We ran PBEsol on NiAs-type vanadium monosulfide and found that its unit cell volume is 51.54 Å³, its number of formula units Z is 2 and its volume per atom is 12.88 Å³.
We ran PBEsol on Pd₃InSn₂ [P6̄m2] and found that its unit cell volume is 120.2 Å³ and its number of atoms in the cell is 6.
When AlSiS₃ [P3̄1m] is calculated with LAK, the unit cell volume (Z = 2) is 194.7 Å³.
When ErAu₂ [I4/mmm] is calculated with vdW-DF-cx, the unit cell volume (6 atoms) is 118.7 Å³ and the volume per atom is 19.79 Å³.
When KSrZrNbO6 [P4/nmm] is calculated with r2SCAN, the unit cell volume is 272.1 Å³ and the number of atoms in the cell is 20.
We ran r2SCAN on CrMoN2 [R3m] and found that its unit cell volume (hexagonal axes, 12 atoms) is 114.5 Å³.
When NbPd2 [Immm] is calculated with WC, the unit cell volume (Z = 2) is 92.10 Å³.
When Hf₂TiCrN₄ [P2/m] is calculated with PET-OMat-S (machine-learned potential), the unit cell volume is 84.05 Å³ and the number of formula units Z is 1.
When C₁₆H₂₁AlClN [P1̄] is calculated with r2SCAN+rVV10, the unit cell volume (Z = 2) is 753.6 Å³.
When NbMn₄Co [F4̄3m] is calculated with HSE06 (remark: doubtful: the cell isn't fully relaxed), the unit cell volume (Z = 4) is 409.6 Å³.
When Rb₂Ta₃SnSb₄ [R3̄m] is calculated with r2SCAN+rVV10, the unit cell volume (hexagonal axes, Z = 3) is 873.6 Å³.
When CaPbTi₂O₆ [Pmm2] is calculated with SevenNet-0 (machine-learned potential) (remark: doubtful: it relaxed to a cell whose proportions differ from the given one's by over 8%), the unit cell volume is 137.3 Å³, the number of formula units Z is 1 and the volume per atom is 13.73 Å³.
We ran HSE06 on tantalum disilicide [Cmcm] and found that its unit cell volume (12 atoms) is 178.4 Å³ and its volume per atom is 14.86 Å³.
We ran PET-OMAD-S (machine-learned potential) on Zr₂Rh₂Au [P4/mbm] and found that its unit cell volume is 174.6 Å³ and its number of atoms in the cell is 10.
We ran r2SCAN+rVV10 on Cs₂Tl₃I₅Br₂ [Pmmm] and found that its unit cell volume (Z = 1) is 500.2 Å³.
We ran r2SCAN on monoclinic silver carbonate and found that its unit cell volume (12 atoms) is 150.1 Å³.
When TiNbSi₂ [Immm] is calculated with MACE-MPA-0 (machine-learned potential), the unit cell volume is 121.5 Å³, the number of formula units Z is 2 and the volume per atom is 15.19 Å³.
We ran r2SCAN on MgIr8 [I4/mmm] and found that its unit cell volume is 258.8 Å³ and its number of formula units Z is 2.
When Rb₂InBiI₆ [Fm3̄m] is calculated with r2SCAN, the unit cell volume is 1970 Å³ and the number of formula units Z is 4.
When Cu₂MoO₄ [C2/c] is calculated with r2SCAN+rVV10, the unit cell volume (28 atoms) is 336.6 Å³.
When C8H12IN3 [P-1] is calculated with r2SCAN+rVV10, the unit cell volume is 519.8 Å³ and the number of formula units Z is 2.
When CrPSe₃ [P2₁/m] is calculated with r2SCAN+rVV10, the unit cell volume (20 atoms) is 447.2 Å³.
When InGa₃Sb₄ [P4̄m2] is calculated with SCAN (remark: doubtful: the cell isn't fully relaxed), the unit cell volume is 241.2 Å³ and the number of formula units Z is 1.
When CaZrSn₂O₇ [C2] is calculated with rigid-ion Morse (force field), the unit cell volume (22 atoms) is 338.2 Å³.